{"formula": "zinc-blende HgSe", "xc": "PBE+D3", "volume of the unit cell [Å³]": 235.0, "number of atoms in the cell": 8, "volume per atom [Å³]": 29.38}
{"formula": "CrRh3", "sg": "Pmmn", "xc": "PET-OMat-S (machine-learned potential)", "volume of the conventional unit cell [Å³]": 107.3, "number of atoms in the cell": 8}